DFT results

LiTaRuSn (space group F-43m) by PBEsol -> electron effective mass 0.43 m0
Ba2SrAl2P4 (space group C2/m) by r2SCAN+rVV10 -> electron effective mass 0.37 m0
ZnBe2O3 (space group Cmc21, #36) by r2SCAN, without spin-orbit coupling, over all directions -> electron effective mass 0.46 m0
Ra2CuMn(P2O7)2 (space group P1, #1) by r2SCAN+U -> electron effective mass 30.00 m0
K2ReF8 (space group Pnma, #62) by r2SCAN -> electron effective mass 27.00 m0
PoF4 (space group I41/amd, #141) by r2SCAN -> electron effective mass 2.20 m0